Computed values

compound; space group; system; functional; result
VPt₁₂Pd₃; No. 123; Au(Pt) defect (site 3 of 5), 8.33% Au doping; TASK; electronic DOS in a window of about ±0.4 eV centered on the Fermi energy 1.233 states/eV per atom
Ti₂Ag₅B₂; No. 164; -; DFT (r2SCAN); formation energy -0.35 eV atom⁻¹
Ca₂Cu₂Zn; No. 71; -; DFT (r2SCAN); "free-carrier plasma frequency 5.02 eV; RMS Fermi velocity 6.00 ×10⁵ m/s; product of electrical resistivity ρ and carrier mean free path λ 12.7 ×10⁻¹⁶ Ω m²; lowest plasma frequency ω_p 3.65 eV; highest plasma frequency ω_p in any direction 6.18 eV; best-axis ρλ 8.72 ×10⁻¹⁶ Ω m²"
La₄Pt₃Si; No. 25; -; DFT (r2SCAN); "La 5d partial density of states at the Fermi level per eV per La atom 0.77; La 4f partial density of states at the Fermi level per eV per La atom 0.088; Pt 5d partial density of states at the Fermi level per eV per Pt atom 0.11; Si 3p partial density of states at the Fermi level per eV per Si atom 0.36"
WMo5Rh6; Cmmm; -; DFT (r2SCAN); N(E_F) including spin-orbit coupling 0.48 per eV per atom
CuBO₂; No. 122; -; hybrid DFT (HSE06); theoretical E_gap 2.90 eV
thortveitite-type magnesium pyroarsenate; -; -1% [010] uniaxial strain; DFT (r2SCAN); effective mass of electrons 0.42 m₀
CsMnSn₃O₈; No. 1; -; r2SCAN+U shifted to the HSE06 gap; "theoretical E_onset − E_g 0.34 eV; optical absorption edge at 10 μm⁻¹ (direct transitions only) 4.52 eV; coefficient of direct absorption for 589 nm light 0.00 per μm; theoretical maximum power conversion efficiency of a 0.5 μm thick solar cell from direct absorption 3.5 %"